| compound | space group | system | method | remark | surface energy [J/m²] |
|---|---|---|---|---|---|
| Ti2NiAu (110) surface | P4mm | film thickness 4.5 Å | hybrid DFT (HSE06) | doubtful: it includes the strain energy of another functional's geometry | 1.67 |